Computed values

Na-Tl compound NaTl3 [I4/mmm, tetragonal] by DFT (r2SCAN) → unit cell volume 225.6 Å³, number of formula units Z 2, volume per atom 28.20 Å³
scandium indium aluminum nitride (Sc2InAlN4) [P3m1, trigonal] by DFT (r2SCAN) → unit cell volume (8 atoms) 109.2 Å³, volume per atom 13.65 Å³
NbZr2SiC4 [P3m1, trigonal] by hybrid DFT (HSE06) → unit cell volume (Z = 1) 113.4 Å³
titanium molybdenum silicide (TiMoSi4) [F222, orthorhombic] by DFT (PBE) → unit cell volume (24 atoms) 332.5 Å³
yttrium rhodium germanide (Y2RhGe) [P21/m, monoclinic] by DFT (r2SCAN) → unit cell volume 178.6 Å³, number of formula units Z 2
lanthanum lutetium titanium oxide (LaLuTi2O6) [I-42m, tetragonal] by DFT (r2SCAN) → unit cell volume 233.2 Å³, number of atoms in the cell 20
SiGe [Imm2, orthorhombic] by Tersoff (force field) → unit cell volume 255.3 Å³, number of atoms in the cell 12
Y4Sb2Te3 [P-43m] by DFT (PBE) → unit cell volume (9 atoms) 369.5 Å³